We ran r²SCAN on Y2Al2Sn (Cmmm, No. 65) and found that its energy above hull is 92 meV/atom, its cohesive energy is 4.34 eV/atom, its states at Fermi level is 0.34 per eV per atom, its unenhanced Sommerfeld coefficient is 3.95 mJ/(mol K²), its density is 5.06 g/cm³ and its formation energy with spin-orbit coupling is -0.598 eV/atom.
When Pt12CuZn3 (P4/mmm) is calculated with r²SCAN, the energy above hull is 0.0 meV/atom, the cohesive energy is 5.09 eV/atom, the states at Fermi level is 0.80 per eV per atom, the unenhanced Sommerfeld coefficient is 30.2 mJ/(mol K²), the density is 18.37 g/cm³ and the formation energy with spin-orbit coupling is -0.288 eV/atom.
We ran r²SCAN on SrEuZn2O2S2 (P3m1) and found that its energy above hull is 11 meV/atom, its cohesive energy is 4.36 eV/atom, its states at Fermi level is 0.13 per eV per atom, its unenhanced Sommerfeld coefficient is 2.56 mJ/(mol K²) and its density is 5.12 g/cm³.
We ran r²SCAN on Y4Ni3Ga (Pmm2, No. 25) and found that its energy above hull is 28 meV/atom, its cohesive energy is 4.60 eV/atom, its states at Fermi level is 0.62 per eV per atom, its unenhanced Sommerfeld coefficient is 11.68 mJ/(mol K²) and its density is 5.96 g/cm³.
We ran r²SCAN on La4Ni5Cu2 (P2/m, No. 10) and found that its energy above hull is 39 meV/atom, its cohesive energy is 4.47 eV/atom, its states at Fermi level is 0.47 per eV per atom, its unenhanced Sommerfeld coefficient is 12.3 mJ/(mol K²) and its density is 7.47 g/cm³.
When ScNb5 (Cmmm, No. 65) is calculated with r²SCAN, the energy above hull is 107 meV/atom, the cohesive energy is 5.92 eV/atom, the states at Fermi level is 1.45 per eV per atom, the unenhanced Sommerfeld coefficient is 20.46 mJ/(mol K²) and the density is 7.53 g/cm³.
When TbB2C2 (P4/mbm, No. 127) is calculated with r²SCAN, the energy above hull is 0.0 meV/atom, the states at Fermi level is 0.18 per eV per atom, the unenhanced Sommerfeld coefficient is 2.10 mJ/(mol K²) and the density is 6.62 g/cm³.
When SrAl2Ge2 (I4/mmm) is calculated with r²SCAN, the energy above hull is 78 meV/atom, the cohesive energy is 3.76 eV/atom, the states at Fermi level is 0.12 per eV per atom, the unenhanced Sommerfeld coefficient is 1.40 mJ/(mol K²) and the density is 4.26 g/cm³.
We ran r²SCAN on Ca5InGa4 (P4/mmm, No. 123) and found that its energy above hull is 48 meV/atom, its cohesive energy is 2.91 eV/atom, its states at Fermi level is 0.43 per eV per atom, its unenhanced Sommerfeld coefficient is 10.2 mJ/(mol K²) and its density is 3.93 g/cm³.
When Mg14NbSb (Amm2, No. 38) is calculated with r²SCAN, the energy above hull is 113 meV/atom, the cohesive energy is 2.03 eV/atom, the states at Fermi level is 0.40 per eV per atom, the unenhanced Sommerfeld coefficient is 15.0 mJ/(mol K²), the density is 2.62 g/cm³ and the formation energy with spin-orbit coupling is 0.029 eV/atom.
We ran r²SCAN on CeRhGe (Pnma) and found that its energy above hull is 22 meV/atom, its cohesive energy is 5.39 eV/atom, its states at Fermi level is 1.29 per eV per atom, its unenhanced Sommerfeld coefficient is 9.12 mJ/(mol K²) and its density is 8.84 g/cm³.
When Ba2Mg4ZnIn3 (P-4m2, No. 115) is calculated with r²SCAN, the energy above hull is 68 meV/atom, the cohesive energy is 2.26 eV/atom, the states at Fermi level is 0.64 per eV per atom, the unenhanced Sommerfeld coefficient is 15.1 mJ/(mol K²) and the density is 4.44 g/cm³.